Computed values

formula	space group	theory	result
SrCa<sub>3</sub>Mn<sub>2</sub>O<sub>8</sub>	P4mm	r2SCAN+U	m* of holes parallel to the (001) plane 2.9 m_0; hole effective mass along the c axis 1.0 m_0
Gd<sub>2</sub>Cl<sub>3</sub>	C2/m	r2SCAN+rVV10	effective mass of holes at 2° to the a-axis 2.9 m_0; m<sub>h</sub>* along b 3.0 m_0; hole effective mass at 2° from the normal to the ab plane 50 m_0
InVSbO6	C2/c	r2SCAN+U	m<sub>h</sub>* along b 4.9 m_0; hole band mass in a direction inclined at 18° to [001] 5.0 m_0; hole effective mass m<sub>h</sub>* at 18° from the (100) normal 10 m_0
Rb4SnO3	Cc	r2SCAN+rVV10	m<sub>h</sub>* along b 1.8 m_0; effective mass of holes in the [101] direction 3.5 m_0; hole effective mass at 3° from [10−1] 13 m_0
C<sub>26</sub>H<sub>30</sub>N<sub>8</sub>O<sub>6</sub>S<sub>2</sub>	P-1	r2SCAN+rVV10	m<sub>h</sub>* along a 13 m_0
RbGdP<sub>4</sub>O<sub>12</sub>	P2<sub>1</sub>/c	DFT-r2SCAN	effective mass of holes at 4° to the a-axis 16 m_0; m<sub>h</sub>* along b 37 m_0
KMnAlH<sub>6</sub>	P-6m2	DFT-r2SCAN	m* of holes parallel to the (001) plane 2.6 m_0; hole effective mass along the c axis 30 m_0
Ac<sub>2</sub>ScInO<sub>6</sub>	P2<sub>1</sub>/c	DFT-r2SCAN	hole effective mass at 21° from [101] 1.1 m_0; m<sub>h</sub>* along b 1.3 m_0; hole effective mass at 14° from [10−1] 1.8 m_0
Na2HgOCl2	Cmcm	r2SCAN+rVV10	hole effective mass along the c axis 2.2 m_0; m<sub>h</sub>* along b 34 m_0; m<sub>h</sub>* along a 35 m_0
InGa<sub>2</sub>Te<sub>3</sub>	C2/m	r2SCAN+rVV10	hole effective mass m<sub>h</sub>* at 4° from the (100) normal 0.28 m_0; m<sub>h</sub>* along b 1.0 m_0; hole band mass in a direction inclined at 4° to [001] 2.7 m_0
Na3Cd2FeO6	C2/m	r2SCAN+U	m<sub>h</sub>* along b 3.8 m_0; m<sub>h</sub>* along a 4.0 m_0; m<sub>h</sub>* (⊥ ab plane) 14 m_0
Fr<sub>3</sub>NaCl<sub>4</sub>	Amm2	r2SCAN+rVV10	m<sub>h</sub>* along b 4.2 m_0; hole effective mass along the c axis 4.2 m_0; m<sub>h</sub>* along a 26 m_0